Simulation summary

When Te replacing Se (Te$_\text{Se}$) in yttrium selenide fluoride (P6$_3$/mmc, no. 194) (1/18 substitution) is calculated with PBEsol, the theoretical largest energy gap near the Fermi level is 1.576 eV and the theoretical gap between the highest occupied and lowest unoccupied levels is 1.576 eV.